Simulation summary

compound  symmetry  functional  result
Sc2Pd4GaAl  P-3m1, trigonal  DFT-r2SCAN  unit-cell volume 135.8 Å³; number of atoms in the cell 8; volume per atom 16.98 Å³
MgW3H5  R3m, rhombohedral  DFT-r2SCAN  unit cell volume (hexagonal axes) 231.1 Å³; number of formula units Z 3